[r2SCAN] TiVC2 (R-3m): r2SCAN pairing gap variation over the Fermi surface, with spin-orbit correction if any = 63 %, r2SCAN London penetration depth λL in the clean limit, including any SOC correction = 51 nm, clean-limit coherence length (r2SCAN, with any SOC correction) = 85 nm, λ⟨ω²⟩ (r2SCAN, with any SOC correction) = 1271 meV², logarithmic average phonon frequency ω_log = 36.7 meV